Calculations on hexagonal Ti₄AlC₂As [P6̄m2] with r²SCAN yield an elastic constant (C11) of 250 GPa, an elastic constant (C12) of 118 GPa, an elastic constant (C13) of 99.8 GPa, an elastic constant (C33) of 282 GPa and an elastic constant (C44) of 128 GPa.
Calculations on orthorhombic Pd₂NiGa [Fmmm] with r²SCAN yield an elastic constant (C44) of 49.1 GPa, an elastic constant (C55) of 80.8 GPa and an elastic constant (C66) of 82.3 GPa.
Calculations on monoclinic Sc₆BiAs₂P₃ [C2/m] with r²SCAN yield an elastic constant (C44) of 80.0 GPa, an elastic constant (C55) of 50.1 GPa, an elastic constant (C66) of 47.4 GPa, an elastic constant (C15) of 15.9 GPa, an elastic constant (C25) of -8.5 GPa and an elastic constant (C35) of -8.3 GPa.
Calculations on monoclinic Ca₂P₂S₆ [P2₁/c] with r²SCAN yield an elastic constant (C11) of 58.4 GPa, an elastic constant (C12) of 24.5 GPa, an elastic constant (C13) of 24.6 GPa, an elastic constant (C22) of 60.9 GPa, an elastic constant (C23) of 30.1 GPa and an elastic constant (C33) of 55.0 GPa.
Calculations on cubic V₄Co₂N [Fd3̄m] with r²SCAN yield an elastic constant (C11) of 408 GPa, an elastic constant (C12) of 156 GPa and an elastic constant (C44) of 121 GPa.
With r²SCAN, we obtain for monoclinic LaZrTa₃O₁₁ [C2] an elastic constant (C44) of 83.1 GPa, an elastic constant (C55) of 83.6 GPa, an elastic constant (C66) of 49.1 GPa, an elastic constant (C15) of -1.4 GPa, an elastic constant (C25) of 1.5 GPa and an elastic constant (C35) of 0.0 GPa.
With r²SCAN+U, we obtain for monoclinic MgNb₂V₂O₈ [C2] an elastic constant (C46) of -2.4 GPa.
With r²SCAN+rVV10, we obtain for triclinic C₁₄H₁₂N₄O₃ [P1̄] an elastic constant (C44) of 4.7 GPa, an elastic constant (C55) of 6.9 GPa, an elastic constant (C66) of 2.8 GPa, an elastic constant (C14) of -0.7 GPa, an elastic constant (C15) of -0.2 GPa and an elastic constant (C16) of 1.9 GPa.